| Formula | Space group | System | Theory | Remark | Result |
|---|---|---|---|---|---|
| Bi8Te9 | R-3m | - | r2SCAN+rVV10 | - | F$_{vib}$(50 K) 13 meV per atom; F$_{vib}$(100 K) 3 meV per atom; F$_{vib}$(200 K) -32 meV per atom; F$_{vib}$(298 K) -80 meV per atom; F$_{vib}$(600 K) -269 meV per atom; F$_{vib}$(1000 K) -581 meV per atom |
| HgBeTe2 | Pna2_1 | - | r2SCAN+rVV10 | - | mean vibrational wavenumber of the Hg sublattice 63 1/cm; mean vibrational wavenumber of the Be sublattice 419 1/cm; mean vibrational wavenumber of the Te sublattice 115 1/cm |
| C$_{7}$H$_{8}$BrNO$_{2}$S | No. 14 | - | r2SCAN+rVV10 | - | size of the S NMR quadrupolar coupling C$_{Q}$ 6.89 MHz; highest zero-field quadrupole resonance frequency of the S nuclei 3.56 MHz; Br-site V$_{zz}$ 73.4 ×10²¹ V/m²; asymmetry parameter η of the Br EFG tensor 0.07; size of the Br NMR quadrupolar coupling C$_{Q}$ 548 MHz; highest zero-field quadrupole resonance frequency of the Br nuclei 274 MHz |
| wurtzite GaN | - | - | r²SCAN | - | mean Bader effective charge Q$_{B}$ of Ga 1.66 e; mean Bader effective charge Q$_{B}$ of N -1.66 e |
| Sr$_{2}$PtO$_{4}$ | No. 64 | - | r²SCAN | - | distance to the convex hull 27 meV per atom; cohesive energy of the solid 5.04 eV/atom; density 7.32 g/cm³; formation energy with SOC -2.110 eV/atom |
| HfCo$_{4}$Ru | No. 216 | - | r²SCAN | - | Hf 5d PDOS per atom integrated over occupied states 3.2; occupied Hf 5d band center relative to the Fermi level -2.95 eV; Co 3d PDOS per atom integrated over occupied states 7.7; occupied Co 3d band center relative to the Fermi level -2.97 eV; Ru 4d PDOS per atom integrated over occupied states 7.4; occupied Ru 4d band center relative to the Fermi level -2.54 eV |
| CaNi4Ga6 | P-6m2 | - | PET-OMat-S (machine-learned potential) | - | incompressibility 104 GPa |
| La2ZnPtO6 | R-3 | - | MACE-MPA-0 (machine-learned potential) | - | softest optical mode frequency at q = 0 (negative if unstable) 24.34 1/cm |
| Nb4Ga2N | Pbam | - | r²SCAN | - | average Bader volume of Nb 15.9 Å^3; average Bader volume of Ga 18.1 Å^3; average Bader volume of N 10.1 Å^3 |
| C$_{14}$H$_{13}$Cl$_{2}$NO$_{2}$S | No. 2 | - | r2SCAN+rVV10 | - | distance to the convex hull 249 meV per atom; cohesive energy of the solid 4.85 eV/atom; density 1.60 g/cm³ |
| AgHg$_{2}$AlSe$_{3}$S | No. 8 | - | PBEsol | without LO-TO splitting | top zone-centre optical mode 397 1/cm |
| MgNiPdF$_{6}$ | No. 102 | - | r2SCAN+U | - | size of the Ni NMR quadrupolar coupling C$_{Q}$ 2.66 MHz; highest zero-field quadrupole resonance frequency of the Ni nuclei 1.34 MHz |
| ZnGeO3 | Amm2 | +1.6% uniaxial strain along [010] | PBEsol | - | mean atomic volume 14 Å^3/atom |
| In$_{3}$GaSe$_{3}$S | No. 160 | - | SevenNet-l3i5+D3(BJ) (machine-learned potential) | - | Voigt–Reuss–Hill shear modulus 12.45 GPa; isotropic Young's modulus in the Voigt–Reuss–Hill (VRH) scheme 32.95 GPa; C$_{11}$ 66.88 GPa; C$_{12}$ 33.84 GPa; C$_{13}$ 12.92 GPa; C$_{33}$ 42.03 GPa |
| SmNbB$_{4}$ | No. 65 | (0 1 0) surface plane | r²SCAN | - | E$_{surf}$ 2.3 J/m² |
| KEuGeS$_{4}$ | No. 4 | - | r2SCAN+rVV10 | - | ω$_{p}$ 0.65 eV; root-mean-square Fermi velocity 1.05 ×10⁵ m/s; ρ$_{0}$ × λ 161 ×10⁻¹⁶ Ω m²; smallest principal plasma frequency 0.26 eV; largest principal plasma frequency 1.04 eV; ρλ along the most favorable axis 78.7 ×10⁻¹⁶ Ω m² |